Calculated properties

CuCrSe2 (space group R3m) was studied in r2SCAN, where its vibrational entropy at 50 K equals 15.2 J/(mol K), its vibrational entropy at 100 K equals 48.0 J/(mol K), its vibrational entropy at 200 K equals 101.6 J/(mol K), its vibrational entropy at 298 K equals 138.0 J/(mol K), its vibrational entropy at 600 K equals 205.6 J/(mol K) and its vibrational entropy at 1000 K equals 256.4 J/(mol K). I3 Ni1 (space group C2/m, monoclinic) was studied in r²SCAN+U+rVV10, where its E_hull equals 113 meV per atom, its D(EF) equals 0.30 per eV per atom, its bare electronic specific heat coefficient γ equals 2.88 mJ/(mol K²), its density equals 5.75 g/cm³ and its spin-orbit-corrected formation energy per atom equals -0.100 eV/atom. Within r²SCAN+U, Mo(PO4)F (space group C2/m) is found to have a constant-volume heat capacity (Cv, 50 K) of 16.8 J/(mol K), a constant-volume heat capacity (Cv, 100 K) of 46.9 J/(mol K), a constant-volume heat capacity (Cv, 200 K) of 91.7 J/(mol K), a constant-volume heat capacity (Cv, 298 K) of 117.6 J/(mol K), a constant-volume heat capacity (Cv, 600 K) of 152.6 J/(mol K) and a constant-volume heat capacity (Cv, 1000 K) of 165.9 J/(mol K). Fe1 P1 Zr1 (space group Pnma, orthorhombic) was studied in r2SCAN, where its constant-volume heat capacity (Cv, 50 K) equals 10.8 J/(mol K), its constant-volume heat capacity (Cv, 100 K) equals 35.1 J/(mol K), its constant-volume heat capacity (Cv, 200 K) equals 59.1 J/(mol K), its constant-volume heat capacity (Cv, 298 K) equals 66.9 J/(mol K), its constant-volume heat capacity (Cv, 600 K) equals 72.6 J/(mol K) and its constant-volume heat capacity (Cv, 1000 K) equals 74.1 J/(mol K). When Rh (Fm-3m) is measured, the linear thermal expansion coefficient is 8.3 10⁻⁶/K (mean coefficient), the linear thermal expansion coefficient is 8.3 10⁻⁶/K (273 to 373 K), the Grüneisen parameter is 2.23 and the heat capacity is 24.7 J/(mol K) (273 to 373 K, mean over 0-100 C). When Rh (fcc, Fm-3m) is measured, the linear thermal expansion coefficient is 8.3 10⁻⁶/K (293 to 373 K). Within LDA, hexagonal close-packed rhodium (Rh) is found to have a lowest zone-center optical phonon frequency (negative if imaginary) of 161.5 cm⁻¹, an average linear CTE at 300 K of 7.280 ppm/°C, a CTE perpendicular to c at 300 K of 7.044 ppm/°C, a linear thermal expansion coefficient parallel to the c axis at 300 K of 7.751 ppm/°C, a Grüneisen parameter at 300 K of 2.264 and an isobaric heat capacity at 300 K of 24.84 J/(mol K). Within PBEsol+DMFT, ZrCrGe (space group I4/mmm) (remark: not the ground state) is found to have a γ of 9.711 mJ/(mol K²). Within r2SCAN, layered LiRhO2 is found to have a vibrational entropy at 50 K of 2.4 J/(mol K), a vibrational entropy at 100 K of 12.4 J/(mol K), a vibrational entropy at 200 K of 41.2 J/(mol K), a vibrational entropy at 298 K of 68.4 J/(mol K), a vibrational entropy at 600 K of 128.8 J/(mol K) and a vibrational entropy at 1000 K of 177.6 J/(mol K). Within r2SCAN, Al3 Ce1 Cu1 (space group I4mm, tetragonal) is found to have an E_hull of 0.0 meV per atom, an E_coh per atom of 4.22 eV/atom, a D(EF) of 0.36 per eV per atom, a bare electronic specific heat coefficient γ of 4.30 mJ/(mol K²) and a density of 4.98 g/cm³.